Computed values

compound	space group	case	method	remark	result
trigonal barium europium copper antimonide BaEuCu2Sb2	P-3m1	-	r²SCAN+rVV10	-	normalized first moment of the occupied Cu 3d projected density of states about E_F -3.29 eV; number of electrons in occupied 5s states per Sb atom 1.6; normalized first moment of the occupied Sb 5s projected density of states about E_F -9.85 eV; number of electrons in occupied 5p states per Sb atom 4.3; normalized first moment of the occupied Sb 5p projected density of states about E_F -2.92 eV
3R-Se2W	R3m	hole carriers	HSE06 with spin–orbit coupling	-	max. power factor/τ (T = 300 K) 11 ×10¹⁰ W/(m K² s); max. power factor/τ (T = 600 K) 25 ×10¹⁰ W/(m K² s); max. power factor/τ (T = 900 K) 38 ×10¹⁰ W/(m K² s)
rhombohedral thallium barium neptunium oxide Tl2BaNp3O12	R-3m	-	r²SCAN	-	calculated full band gap of the gapped spin channel 0.94 eV
tetragonal yttrium rhodium zinc silicide Y2Rh3ZnSi4	P-4m2	-	r²SCAN	-	abs. cross section per particle volume (small sphere in water, 400–700 nm) 23 μm²/μm³; abs. cross section per particle volume (small sphere in water, 700–1350 nm) 6.0 μm²/μm³
Sc6Ni2Au	Immm	-	r²SCAN	-	width of the photon-energy range with hyperbolic dispersion 0.00 eV; interband ε_2 averaged over 800–2500 nm 37
hexagonal MoS2(0001)/SrCaGe(001) stack	-	-	r²SCAN+rVV10	-	work of interfacial separation 0.773 J m⁻²; minimum interfacial distance 2.86 angstrom; interface dipole potential step ΔV 2.09 eV
CsMg4P3	P4/mmm	-	HSE06	-	calculated minimum direct energy gap 2.11 eV; calculated E_g^SOC 2.02 eV
CrMnCuAu	I-4m2	-	r²SCAN	-	electric field gradient (EFG) V_zz at chromium nuclei 1.18 ×10²¹ V/m²; quadrupole asymmetry parameter for chromium 0.00; Cr quadrupolar coupling magnitude 4.27 MHz; maximum chromium nuclear quadrupole resonance (NQR) frequency 2.13 MHz; electric field gradient (EFG) V_zz at manganese nuclei -1.62 ×10²¹ V/m²; quadrupole asymmetry parameter for manganese 0.00
TlSr2LaS4	P2/m	-	HSE06	-	calculated bandgap energy 1.24 eV
CsBe2(BO3)F2	R32	-	r²SCAN	-	isochoric specific heat capacity (298 K) 0.567 J g⁻¹ K⁻¹
TaMn	Pm-3m	-	r²SCAN	metallic, and in good metals electrons carry most of the heat	Pugh's ratio B/G 1.96; longitudinal wave velocity 5.55 km s⁻¹; transverse acoustic velocity 3.05 km s⁻¹; v_m 3.40 km s⁻¹; Debye temperature θ_D 419 K; minimum lattice thermal conductivity κ_min 1.1 W/mK
Nb3B3C	Cmcm	dilute O solute on C's site	r²SCAN	with a chemical potential of -0.18 eV for the replaced atom	solution energy referenced to the solute's elemental chemical potential -2.83 eV
hexagonal intermetallic LiCd3	P63/mmc	-	r²SCAN	-	wavelength of the reflectance dip 460 nm; reflectance R(λ_dip) 78 %
IrAg2CuAl4	P3m1	-	PET-OMat-S (machine-learned potential)	-	volume 16.0 Å³ per atom
tetragonal magnesium mercury cadmium sulfide MgHgCd2S4	I-42m	-	r²SCAN and r²SCAN+rVV10	-	refractive index for light polarized perpendicular to the c axis 2.339; refractive index n_c (E ∥ c) 2.348
rhombohedral Al5AsP3Sb	R3m	-	r²SCAN	-	ΔH_f -0.58 eV/atom